rhombohedral CHfSeZr (R3m, No. 160) | SevenNet-0 (machine-learned potential) | softest optical mode frequency at q = 0 (negative if unstable) 101.8 cm^-1
rhombohedral AgAlMo2Ru4 (R-3m, No. 166) | hybrid DFT (HSE06) | softest optical mode frequency at q = 0 (negative if unstable) 132.9 cm^-1
Ni3AuAl2 (P6/mmm) | PET-OMat-S (machine-learned potential) | softest optical mode frequency at q = 0 (negative if unstable) -25.75 cm^-1
tetragonal Ca2N4TiZr (P4mm, No. 99) | DFT (r2SCAN) | softest optical mode frequency at q = 0 (negative if unstable) 81.78 cm^-1
Rb2NaInI4 (P2/m), -0.75% biaxial strain in the (100) plane | DFT (PBEsol) | softest optical mode frequency at q = 0 (negative if unstable) 23.26 cm^-1 | mean high-frequency relative permittivity 3.786 | isotropically averaged refractive index n(λ → ∞) 1.946
cubic AsPdSc (F-43m, No. 216) | DFT (LDA) | softest optical mode frequency at q = 0 (negative if unstable) 189.6 cm^-1
tetragonal Mo2Si (I4/mcm, No. 140), [100], [001] shear strain component = +5.4% | DFT (PBEsol) | softest optical mode frequency at q = 0 (negative if unstable) 138.1 cm^-1
tetragonal AgAsCu2Te4 (I-42m, No. 121), -0.8% equibiaxial strain in (001) | PET-OMAD-S (machine-learned potential) | softest optical mode frequency at q = 0 (negative if unstable) 31.17 cm^-1
monoclinic C5H8N4O4 (Cc, No. 9), 6 GPa | r²SCAN+D3(BJ) | softest optical mode frequency at q = 0 (negative if unstable) 76.50 cm^-1
Mn6InGaC2 (Fm-3m) | PET-OMat-S (machine-learned potential) | softest optical mode frequency at q = 0 (negative if unstable) 125.0 cm^-1
trigonal Au2In2Sn (P-3m1, No. 164) | DFT (PBEsol) | softest optical mode frequency at q = 0 (negative if unstable) 40.09 cm^-1
LiVI3 (P63/mmc) | DFT (PBEsol) (remark: not the ground state) | softest optical mode frequency at q = 0 (negative if unstable) -176.3 cm^-1
YSeF (P4/nmm) | SevenNet-l3i5 (machine-learned potential) | softest optical mode frequency at q = 0 (negative if unstable) 87.75 cm^-1
hexagonal HfZr2 (P6/mmm, No. 191), -1.5% equibiaxial strain in (0001) | SevenNet-l3i5 (machine-learned potential) | softest optical mode frequency at q = 0 (negative if unstable) 15.92 cm^-1
trigonal C4SiTaZr2 (P3m1, No. 156) | DFT (PBEsol) | softest optical mode frequency at q = 0 (negative if unstable) 52.68 cm^-1
tetragonal MoSnW (I4/mmm, No. 139), +0.5% equibiaxial strain in (001) | CHGNet 0.3.0 (machine-learned potential) | softest optical mode frequency at q = 0 (negative if unstable) 35.91 cm^-1
alpha-Li2O, +0.8% strain applied along the [110] axis | DFT (PBEsol) | softest optical mode frequency at q = 0 (negative if unstable) 433.7 cm^-1 | isotropic average of the lattice thermal conductivity tensor at 300 K 18.90 W/m·K | direction-averaged lattice contribution to the thermal conductivity at 300 K with every element isotopically pure 19.45 W/m·K
orthorhombic BNi (Cmcm, No. 63), -1.5% strain applied along the [010] axis | DFT (r2SCAN) | softest optical mode frequency at q = 0 (negative if unstable) 209.5 cm^-1
cubic AlCo2Mn (Fm-3m, No. 225), +2.4% biaxial strain in (111), no Poisson relaxation | DFT (r2SCAN) | softest optical mode frequency at q = 0 (negative if unstable) 214.3 cm^-1
tetragonal AgHg2InS4 (I-42m, No. 121), uniaxial ε_[001] = +3%, ε_⊥ = 0 | PET-MAD-S 1.6 (machine-learned potential) | softest optical mode frequency at q = 0 (negative if unstable) 21.33 cm^-1
monoclinic Cl2Sn (C2/m, No. 12), +2.4% biaxial strain in (100), no Poisson relaxation | rVV10 | softest optical mode frequency at q = 0 (negative if unstable) -31.26 cm^-1
Zr2WMo3N6 (P312) | hybrid DFT (HSE06) | softest optical mode frequency at q = 0 (negative if unstable) 107.0 cm^-1
C20H14N2O8 (P-1) | rVV10 | softest optical mode frequency at q = 0 (negative if unstable) 41.37 cm^-1
1T-Te2Ti (P-3m1, No. 164), +0.5% strain applied along the [1-100] axis | rVV10 | softest optical mode frequency at q = 0 (negative if unstable) 95.11 cm^-1